Crystal  Symmetry  System  Functional  Remark  Result
Ca<sub>3</sub>Ni<sub>2</sub>Cu<sub>2</sub>P<sub>4</sub>  P-3m1  -  r2SCAN meta-GGA  -  calcium 3d density of states at the Fermi energy per eV per calcium atom 0.18; nickel 3d density of states at the Fermi energy per eV per nickel atom 0.60; copper 3d density of states at the Fermi energy per eV per copper atom 0.11; phosphorus 3p density of states at the Fermi energy per eV per phosphorus atom 0.32
NbW<sub>2</sub>Mo<sub>3</sub>  Cmmm  -  r2SCAN meta-GGA  -  Im ε<sub>inter</sub> at ħω = 0.5 eV 38; Im ε<sub>inter</sub> at ħω = 0.75 eV 24; Im ε<sub>inter</sub> at ħω = 1 eV 28; Im ε<sub>inter</sub> at ħω = 1.25 eV 31; Im ε<sub>inter</sub> at ħω = 1.5 eV 32; Im ε<sub>inter</sub> at ħω = 2 eV 28
O-Zr-Al glass (18.2 at.% Zr and 18.2 at.% Al, balance O)  -  substitutional chlorine impurity at the oxygen site (Cl<sub>O</sub>), average over sites  HSE06 hybrid DFT  this method failed its lab check; a learned potential made the glass; only 1 of 6 sites gave a value  effective electron–electron correlation energy U (charge state 0) 0.24 eV
Ba2SrSO6  Fm-3m  at 3 GPa  r2SCAN meta-GGA  -  softest optical mode frequency at q = 0 (negative if unstable) 121.3 cm-1; direction-averaged optical dielectric constant 3.859; zero-frequency electronic refractive index (directional average) 1.964; birefringence Δn (n<sub>e</sub> − n<sub>o</sub>) 0.000
TiSi<sub>2</sub>N<sub>4</sub>  P2<sub>1</sub>/m  temperature: 300  Boltzmann equation in PET-MAD, on a structure that the potential relaxed and DFT didn't  -  relative weight of the Wigner coherence term in κ<sub>lat</sub> at 300 K (BTE with an ML interatomic potential) 1.00 %; fraction of the scattering of heat-carrying phonons arising from four-phonon (4ph) processes at 300 K in a Boltzmann transport calculation with a machine learning interatomic potential (MLIP) 3.0 %; Λ at κ<sub>cum</sub>/κ<sub>L</sub> = 0.5 (MLP-based phonon BTE, 300 K) 51.6 nm; a-axis lattice thermal conductivity at 300 K (BTE, machine-learned potential) 30.27 W/m-K; lattice thermal conductivity κ<sub>b</sub> at 300 K from BTE calculations with an ML potential 79.23 W/m-K; c-axis phonon thermal conductivity κ<sub>ph</sub> at T = 300 K (Boltzmann transport equation, MLFF) 22.44 W/m-K
LuBiO<sub>3</sub>  R-3  at 4 gigapascals  r2SCAN meta-GGA  -  softest optical mode frequency at q = 0 (negative if unstable) 108.3 cm-1; direction-averaged optical dielectric constant 5.200; zero-frequency electronic refractive index (directional average) 2.280; birefringence Δn (n<sub>e</sub> − n<sub>o</sub>) -0.043
YCd<sub>3</sub>  Fm-3m  -  r2SCAN meta-GGA  -  ρ(300 K) 15.0 micro-ohm cm
NiAsTe  P2<sub>1</sub>/c  -  r2SCAN meta-GGA  -  d<sub>NN</sub>(Ni–As) 2.40 Å; d<sub>NN</sub>(Ni–Te) 2.57 Å